Computed values

At the r2SCAN level, K2TeBrCl5 (space group #107) shows a volume of the conventional unit cell of 544.5 Å³ and a number of formula units Z of 2.